{"formula": "MnGeTeO6", "sg": "P312, No. 149", "xc": "r2SCAN+U and HSE06", "largest thickness-shear coupling k² [%]": 0.0, "largest effective transverse piezoelectric coefficient of a clamped film [C/m2]": 0.09, "(e_31,f²/ε)_max [GPa]": 0.08}
{"formula": "Ge2RuNbO6", "sg": "R3", "xc": "PBEsol", "remark": "doubtful: it includes the strain energy of another functional's geometry", "ΔH_f [eV/atom]": -1.61}
{"formula": "BaSn3S4", "sg": "Pm, No. 6", "xc": "r2SCAN+rVV10", "G-modulus [GPa]": 23, "Young's modulus [GPa]": 57}
{"formula": "AgCd3Hf3F20", "sg": "P6_3/m, No. 176", "xc": "r2SCAN", "magnitude of C_Q(Hf) [MHz]": 675, "position of the highest-frequency peak in the hafnium NQR spectrum [MHz]": 142}
{"formula": "InGeTaS5", "sg": "P-1", "case": "(1-11) surface, ending in S over 2 S, from the bulk band edges", "xc": "HSE06", "VBM depth below vacuum [eV]": 6.01}
{"formula": "RaCoTeO6", "sg": "C2, No. 5", "xc": "r2SCAN+U", "volume [Å³ per atom]": 14.9}
{"formula": "PdTcI6", "sg": "C2/m, No. 12", "xc": "r2SCAN with spin–orbit coupling", "magnetocrystalline anisotropy K [MJ/m³]": 1.95, "MCA energy [meV per magnetic atom]": 3.3}
{"formula": "Cs2SrEuBi2", "sg": "P-4m2", "xc": "r2SCAN+U", "mean Eu spin moment together with the spin it induces in its surroundings [Bohr magnetons]": 6.94}
{"formula": "Rb2CuAuF8", "sg": "Immm", "xc": "r2SCAN", "Cu–F nearest-neighbor distance [angstrom]": 1.75, "Au–F nearest-neighbor distance [angstrom]": 1.93, "Rb–F nearest-neighbor distance [angstrom]": 2.74}
{"formula": "orthorhombic Pr2NiO4", "sg": "Cmce, No. 64", "xc": "r2SCAN", "Neel point ignoring 4f magnetism [K]": 239, "MFA critical temperature neglecting the 4f magnetic moments [K]": 539, "θ_CW without 4f moments [K]": -495}
{"formula": "Rb2ThPuSe4", "sg": "P2/m", "xc": "r2SCAN+rVV10", "ħω_p [eV]": 0.82, "root-mean-square Fermi velocity [×10⁵ m/s]": 1.70, "figure of merit ρ_0λ [×10⁻¹⁶ Ω m²]": 142, "ω_p,min [eV]": 0.34, "ω_p,max [eV]": 0.99, "ρ × λ (best axis) [×10⁻¹⁶ Ω m²]": 93.9}
{"formula": "LiNpClF4", "sg": "C2/m, No. 12", "xc": "r2SCAN+U", "m(Np) [Bohr magnetons]": 2.54}
{"formula": "Ba2Au2In", "sg": "C2/c, No. 15", "xc": "r2SCAN", "per-atom electron population of the occupied In(5p) states": 2.9, "barycentre of the filled part of the In 5p band referenced to the Fermi energy [eV]": -1.83}
{"formula": "zincblende GaAs", "sg": "F-43m, No. 216", "case": "arsenic–gallium divacancy (Vac_As–Vac_Ga)", "xc": "HSE06", "remark": "v_As can rearrange into a lower defect; v_Ga can rearrange into a lower defect", "binding energy E_b (positive = bound) for Fermi level at the valence band maximum [eV]": 1.98, "binding energy E_b (positive = bound) for Fermi level in the middle of the gap [eV]": 2.10, "binding energy E_b (positive = bound) for Fermi level at the conduction band minimum [eV]": 0.82, "binding energy E_b (positive = bound) for neutral defects [eV]": 2.99}
{"formula": "InGeSe3", "sg": "P-31m, No. 162", "xc": "MPB, on r2SCAN with the gap of HSE06", "minimum center-to-center spacing of two waveguides at a wavelength of 1550 nm [nm]": 1308}
{"formula": "NbRu2Pt", "sg": "P4/mmm, No. 123", "xc": "r2SCAN", "per-atom electron population of the occupied Nb(4d) states": 4.1, "barycentre of the filled part of the Nb 4d band referenced to the Fermi energy [eV]": -3.06, "per-atom electron population of the occupied Ru(4d) states": 7.2, "barycentre of the filled part of the Ru 4d band referenced to the Fermi energy [eV]": -2.56, "per-atom electron population of the occupied Pt(5d) states": 8.7, "barycentre of the filled part of the Pt 5d band referenced to the Fermi energy [eV]": -4.20}
{"formula": "La7Mo7O30", "sg": "R-3", "xc": "r2SCAN+U shifted to the HSE06 gap", "ordinary-ray index of refraction at a wavelength of 589 nm": 2.21, "c-axis refractive index at 589 nm": 2.45}
{"formula": "CaMg5Sn6(010)", "sg": "C2/m, No. 12", "case": "14.3 Å film", "xc": "PBEsol", "specific surface energy [J m-2]": 0.59}
{"formula": "NbGeO4", "sg": "I-4, No. 82", "xc": "PBEsol+DMFT", "largest local d moment surviving at long times in the paramagnet [Bohr magnetons]": 0.555, "largest instantaneous d-shell magnetic moment [Bohr magnetons]": 1.466}
{"formula": "anatase TiO2", "case": "silicon diffusing interstitially, q=+4", "xc": "RPA+ on HSE06's orbitals", "remark": "this method missed its lab check", "ΔE_m for three-dimensional migration [eV]": 1.76}
{"formula": "MoO2Br2", "sg": "Cc, No. 9", "case": "hole transport", "xc": "r2SCAN with spin–orbit coupling", "remark": "The undoped crystal's own electrons and holes change the coefficient by 10 μV/K or more up to 10¹⁸ per cm³ at 900 K, and the second set's often at heavier doping and lower temperature too. Those values hang on the gap, and on giving electrons and holes the same relaxation time. r2SCAN usually makes a gap too narrow. HSE06 gives these bands a gap of 1.98 eV", "thermopower S with 1e+18 carriers/cm³ at 600 K [μV/K]": 711, "thermopower S with 1e+19 carriers/cm³ at 600 K [μV/K]": 514, "thermopower S with 1e+20 carriers/cm³ at 600 K [μV/K]": 320, "thermopower S with 1e+21 carriers/cm³ at 600 K [μV/K]": 147}
{"formula": "CdSnAsP", "sg": "I2_12_12_1, No. 24", "case": "arsenic-on-phosphorus antisite (As_P), in the growth that favours it most", "xc": "r2SCAN+rVV10 with HSE06 band edges", "charge-state 0 formation energy (E_F at the VB maximum) [eV]": -0.02}
{"formula": "Zr2Ti2N3", "sg": "C2/m", "case": "(001) surface, 15.3 Å film", "xc": "PBEsol", "specific surface energy [J m-2]": 2.21}
{"formula": "zircon-type HfSiO4", "case": "silicon vacancy defect next to hydrogen in an interstitial position (Vac_Si–H_i)", "xc": "PBE0", "remark": "the host may rearrange around v_Si–H_i(0); v_Si can rearrange into a lower defect", "binding energy E_b (positive = bound) for Vac_Si⁻ + H_i⁺ -> (Vac_Si-H_i)⁰ [eV]": 2.77}